rhombohedral TaIrCu3Ni (R3m) was studied in SevenNet-l3i5 (machine-learned potential), where its conventional cell volume (hexagonal axes, Z = 3) equals 228.6 Å³ and its volume per atom equals 12.70 Å³. Within r2SCAN, cubic NbPtGa (F-43m) is found to have a volume of the conventional unit cell of 219.0 Å³ and a number of atoms in the cell of 12. hexagonal NbReSi (P-62m) was studied in r2SCAN, where its unit cell volume (Z = 3) equals 133.7 Å³. monoclinic PtNi2 (C2/m) was studied in PBEsol, where its conventional cell volume equals 144.9 Å³ and its number of formula units Z equals 4. tetragonal GeSc2Te4 (I-4m2) was studied in PBE, where its unit cell volume (Z = 2) equals 408.6 Å³. Within r2SCAN, PbCdUO6 (Pmma) is found to have a unit-cell volume of 513.0 Å³, a number of formula units Z of 4 and a volume per atom of 14.25 Å³. Within SevenNet-0 (machine-learned potential), rhombohedral Pb2LaTaO6 (R-3) is found to have a cell volume (hexagonal axes) of 482.2 Å³, a number of formula units Z of 3 and a volume per atom of 16.07 Å³. alpha-cristobalite germanium dioxide (P41212) was studied in PET-OMat-S (machine-learned potential), where its cell volume (Z = 4) equals 189.0 Å³ and its volume per atom equals 15.75 Å³. rhombohedral Ge2BiSbSe5 (R3m) was studied in r2SCAN+rVV10, where its cell volume V (hexagonal axes, 27 atoms) equals 704.5 Å³. Within PBEsol, MgMnSTe (Pmc21) is found to have a unit cell volume (Z = 2) of 209.7 Å³. monoclinic CH7P7O4 (Pc) was studied in HSE06+D3, where its unit-cell volume equals 562.1 Å³, its number of atoms in the cell equals 38 and its volume per atom equals 14.79 Å³. Within r2SCAN+rVV10, cubic CsRbO (F-43m) is found to have a volume of the unit cell of 1519 Å³ and a number of formula units Z of 16. Within SevenNet-0 (machine-learned potential), tetragonal HfSnSi2O8 (I-4) is found to have a unit-cell volume of 239.4 Å³ and a number of atoms in the cell of 24. bcc indium was studied in PBE, where its cell volume V (2 atoms) equals 56.12 Å³. Within rigid-ion Morse (force field), tetragonal calcium titanate is found to have a unit cell volume (20 atoms) of 225.7 Å³. ilmenite-type cadmium titanate was studied in AM05, where its volume of the conventional unit cell (hexagonal axes, Z = 6) equals 355.6 Å³. In6P3AsSb2 (P3m1) was studied in PBEsol, where its unit cell volume (12 atoms) equals 345.3 Å³ and its volume per atom equals 28.77 Å³. Within LDA+SOC, L12 ScPd3 is found to have a conventional cell volume of 59.65 Å³, a number of formula units Z of 1 and a volume per atom of 14.91 Å³. Within r2SCAN, monoclinic Mg3Rh2Hg (C2/m) is found to have a unit cell volume of 193.4 Å³, a number of formula units Z of 2 and a volume per atom of 16.12 Å³. Mg2CdTeSe2 (P21) was studied in PET-OMAD-S (machine-learned potential), where its unit cell volume (12 atoms) equals 347.3 Å³. trigonal Ir2RhCo3 (P3m1) was studied in PBEsol, where its unit cell volume (6 atoms) equals 74.64 Å³. Within r2SCAN, monoclinic Ga4Al3N5P2 (Cm) is found to have a unit-cell volume of 371.5 Å³ and a number of atoms in the cell of 28. Within HSE06, Pb2SnMgTeS3 (P-1) is found to have a volume of the unit cell (Z = 2) of 418.9 Å³. Within WC, cubic Ti2Ni6B (Fm-3m) is found to have a conventional cell volume of 398.3 Å³ and a number of formula units Z of 4. Ca3LaPd4 (P4/mmm) was studied in SOGGA, where its unit cell volume equals 171.9 Å³ and its number of atoms in the cell equals 8. Within r2SCAN+rVV10, cubic Rb3OI (Pm-3m) is found to have a conventional cell volume of 168.0 Å³ and a number of formula units Z of 1. orthorhombic MoRu6Co (Cmm2) was studied in PBEsol, where its unit cell volume (16 atoms) equals 210.6 Å³. Within PET-MAD-S 1.6 (machine-learned potential), PbSn2S3 (P-3m1) is found to have a conventional cell volume of 152.8 Å³, a number of formula units Z of 1 and a volume per atom of 25.46 Å³. trigonal Zn4CoO5 (P3m1) was studied in r2SCAN+U, where its unit cell volume equals 236.8 Å³, its number of atoms in the cell equals 20 and its volume per atom equals 11.84 Å³. In2Zr9N8 (P-3m1) was studied in r2SCAN, where its unit cell volume (19 atoms) equals 262.8 Å³ and its volume per atom equals 13.83 Å³. Within PBEsol, orthorhombic Ag2AuCu5 (Cmmm) is found to have a unit-cell volume (Z = 2) of 215.4 Å³ and a volume per atom of 13.46 Å³. Within SevenNet-l3i5 (machine-learned potential), trigonal ordered Mg0.25Zn0.75O (P3m1) is found to have a volume of the unit cell of 98.88 Å³ and a number of atoms in the cell of 8.